{"compound": "Zn₃BeSe₄", "space_group": "No. 121", "method": "r2SCAN+rVV10", "highest AO figure of merit for longitudinal acoustic waves [10⁻¹⁵ s³/kg]": 2.99, "Brillouin figure (n⁷p²/ρv)_max [10⁻⁹ m² s/kg]": 58.6, "pressure dependence of the mean index of refraction d⟨n⟩/dP [10⁻³ per GPa]": -0.33, "maximum stress-optic constant C [per TPa]": 18.1}